Computed values

Q: What does r2SCAN give for Ba3MgZn (Cmcm)?
A: The Drude plasma frequency is 2.87 eV, the rms Fermi velocity ⟨v_F²⟩^(1/2) is 3.71 ×10⁵ m/s, the ρ0 × λ is 23.5 ×10⁻¹⁶ Ω m², the lowest Drude plasma frequency is 1.92 eV, the largest intraband plasma frequency is 3.27 eV and the best-axis ρλ is 18.3 ×10⁻¹⁶ Ω m².